{"compound": "hexagonal UCuGa", "space_group": "P63/mmc", "method": "DFT-r2SCAN", "remark": "other calculations of this phase find no net moment", "total spin moment per formula unit [μB]": 2.99}
{"compound": "BaMn2As2O10", "space_group": "Fddd", "method": "DFT-r2SCAN", "remark": "another spin order may be lower", "total spin moment per formula unit [μB]": 6.0}
{"compound": "orthorhombic Ni5B2", "space_group": "Cmmm", "method": "DFT-HSE06", "remark": "another spin order may be lower", "total spin moment per formula unit [μB]": 2.27}
{"compound": "Th3P4-type Nd3Te4", "method": "RPBE", "remark": "4f moments left out", "total spin moment per formula unit [μB]": 0.00}
{"compound": "MnRuAs", "space_group": "P-62m", "method": "DFT-PBE", "total spin moment per formula unit [μB]": 3.93}
{"compound": "tetragonal TiPdHg2", "space_group": "P4/mmm", "method": "r2SCAN+SOC", "remark": "not the ground state", "total spin moment per formula unit [μB]": 1.95}
{"compound": "monoclinic Ba3BiIr2O9", "space_group": "C2/c", "method": "DFT-r2SCAN", "total spin moment per formula unit [μB]": 0.00}
{"compound": "monoclinic Sc3FeBC3", "space_group": "Cm", "method": "DFT (LDA)", "remark": "another spin order may be lower", "total spin moment per formula unit [μB]": 0.93}